Q: What does vdW-DF3-opt1 give for hexagonal Y<sub>6</sub>NiGe<sub>2</sub> (yttrium nickel germanide) (space group P-62m)?
A: The electronic density of states near the Fermi level (within about 0.2 eV) is 1.417 states/eV per atom.